DFT results

| formula | space group | method | result |
|---|---|---|---|
| trigonal Ba₃Li₂O₆Ta | #164 | r2SCAN | volume of the unit cell 205.8 Å³; number of formula units Z 1 |
| YSc2Ga2N5 | R-3m | r2SCAN | conventional cell volume (hexagonal axes, 30 atoms) 335.8 Å³ |
| Ac2Sb3O9H3 | Pnma | r2SCAN | cell volume 989.4 Å³; number of formula units Z 4; volume per atom 14.55 Å³ |
| orthorhombic AuLa₄Te₃ | #65 | r2SCAN | conventional cell volume 535.7 Å³; number of atoms in the cell 16 |